Computed values

| compound | space group | case | method | Seebeck coefficient calculated with AMSET at 300 K and a hole concentration of 10¹⁹ cm⁻³ [μV/K] | maximum p-type power factor at 300 K from AMSET [μW/(cm K²)] | maximum p-type power factor along the best axis at 300 K from AMSET [μW/(cm K²)] | ratio of the maximum p-type power factor along the best axis to the worst-axis power factor at the same carrier concentration (AMSET, 300 K) | p-type zT_max at 300 K for an assumed κ_lat |
|---|---|---|---|---|---|---|---|---|
| Ba2SiSb4 | I-42d | temperature: 300, bands: hse06, carriers: holes, doping: 19 | AMSET without the carriers' screening of phonons (r2SCAN's bands fitted to HSE06's, with spin-orbit coupling) | 350 | 9.5 | 11.7 | 2.3 | 0.23 |